Calculated properties

Crystal & Symmetry & Functional & CIE 1976 lightness & Color coordinate a* & b* & C* (CIELAB color) \\
\hline
tetragonal ScRh2IrB & P4/mmm & r2SCAN & 79 & 0.00 & -2 & 2 \\
Y2InGe2 & Cmmm & r2SCAN & 80 & 1 & 6 & 6 \\
Sc4ZrRu5 & P4/mmm & r2SCAN & 72 & -2 & 1 & 2 \\
LaRh3Pd2 & P6/mmm & r2SCAN & 84 & 0.00 & 4 & 4 \\
hexagonal Ba2AgAuSb2 & P-6m2 & r2SCAN+rVV10 & 77 & -3 & 10 & 10 \\
hexagonal Zr5Pb3Sb & P63/mcm & r2SCAN & 72 & 4 & -3 & 5 \\
tetragonal CaAgAl6 & P4/mmm & r2SCAN & 83 & 0.00 & -3 & 3 \\
orthorhombic La2AlGe3 & Imm2 & r2SCAN & 73 & 4 & 0.00 & 4 \\
triclinic Rh2PdAl8 & P-1 & r2SCAN & 75 & 1 & 1 & 2 \\
BaCaPdSi3 & Fmmm & r2SCAN & 67 & 6 & 0.00 & 6 \\
rhombohedral CaY2Cu9 & R-3m & r2SCAN & 84 & -1 & 9 & 9 \\
G-phase Mn6Ni16Si7 & - & r2SCAN & 79 & 0.00 & 3 & 3 \\
cubic TmIn & Pm-3m & r2SCAN & 83 & 1 & -3 & 3 \\
SrLaPdAg & Amm2 & r2SCAN & 76 & -1 & 3 & 4 \\
TaHS & P-3m1 & r2SCAN+rVV10 & 67 & 1 & -2 & 2 \\
tetragonal LaPt2SnSi & P4/nmm & r2SCAN & 76 & 1 & 9 & 9 \\